Computed values

Task: estimate the r²SCAN result for Li4Ba3Sn8 (C2/m).
Answer: volume 28.6 Å³/atom

Task: estimate the r2SCAN+rVV10 result for Ca2ZnBiAs (P21/m).
Answer: rms displacement at 298 K (Bi, a) 0.125 Å, rms displacement at 298 K (Bi, b) 0.098 Å, rms displacement at 298 K (Bi, c) 0.129 Å, rms displacement at 298 K (As, a) 0.114 Å, rms displacement at 298 K (As, b) 0.101 Å and rms displacement at 298 K (As, c) 0.120 Å

Task: estimate the Boltzmann transport at a constant relaxation time (r2SCAN's bands fitted to HSE06's, with spin-orbit coupling) result for Hf₂TeSe₂S (P2/m, no. 10) (temperature: 300, bands: hse06, doping: 20).
Answer: Seebeck coefficient with 10²⁰ electrons per cm³ at 300 K from the bands alone -121 μV/K, conductivity mass with 10²⁰ electrons per cm³ at 300 K 0.54 mₑ, complexity factor with 10²⁰ electrons per cm³ at 300 K 2.4, peak power factor with electrons at 300 K for 10 fs 14.1 μW/(cm K²), peak power factor with electrons at 300 K for 10 fs along the best axis 36.2 μW/(cm K²) and ratio of the best axis's peak power factor with electrons at 300 K to the worst axis's at that doping 65.9

Q: What does r2SCAN+rVV10 give for manganese disulfide (C2/m, no. 12)?
A: The calculated least direct gap is 0.45 eV.

Q: What does r2SCAN+rVV10 give for a Ga₂Ni(103) slab (I4/mmm, no. 139) (no spin)?
A: The work function is 4.45 eV.

Q: What does r²SCAN give for VMnRuSi (F-43m)?
A: The elastic constant (C11) is 489 GPa, the elastic constant (C12) is 173 GPa and the elastic constant (C44) is 135 GPa.

Task: estimate the r²SCAN result for amorphous germanium-silicon-selenium (28 at.% Ge, 10 at.% Si and 62 at.% Se) (remark: a learned potential made the glass).
Answer: static dielectric constant 10.832

Q: What does r²SCAN give for Sc₄P₃Te (P6₃/mmc, no. 194)?
A: The permittivity at 633 nm (ε1) is 9.3 and the permittivity at 633 nm (ε2) is 9.2.

Q: What does r2SCAN with the coupling to phonons give for NbTi₃C₄ (R3̄m, no. 166)?
A: The Sommerfeld coefficient γ in r2SCAN, with any correction for spin-orbit coupling is 6.63 mJ/(mol K²).

Q: What does r²SCAN give for Sn₅Al₂Ca₅ (C2/m, no. 12)?
A: The wavelength (dip in reflectance) is 650 nm and the reflectance (dip in reflectance) is 52 %.

Task: estimate the r²SCAN result for WInScO₆ (P3̄1c, no. 163).
Answer: mean Bader charge (Sc) 2.10 e, mean Bader charge (In) 2.07 e, mean Bader charge (W) 3.14 e and mean Bader charge (O) -1.22 e

In the lab, ZnSO4 (Pnma) shows a cohesive energy of 2389 kJ/mol, or 4.1267 eV per atom (enthalpy of atomisation at 298.15 K) and a density of 3.8 g/cm³.
Q: What does r²SCAN give for zinc sulfate (Pmn2₁, no. 31)?
A: The energy above hull is 29 meV/atom, the cohesive energy is 4.17 eV/atom and the density is 4.18 g/cm³.